PET-MAD-S 1.6 (machine-learned potential) predicts that cubic TiNb in Pm3̄m has a cell volume (2 atoms) of 34.99 Å³ and a volume per atom of 17.49 Å³.
MACE-MPA-0 (machine-learned potential) gives orthorhombic FeCoTe₂ in Imm2 a cell volume V of 289.6 Å³, a number of formula units Z of 4 and a volume per atom of 18.10 Å³.
GGA-PBE gives cubic CaV₂O₆ (calcium metavanadate) in Fm3̄m a unit-cell volume (36 atoms) of 415.2 Å³.
r2SCAN+U gives monoclinic Cu₂FeSc₂O₆ in P2/m a unit cell volume (Z = 2) of 262.2 Å³ and a volume per atom of 11.92 Å³.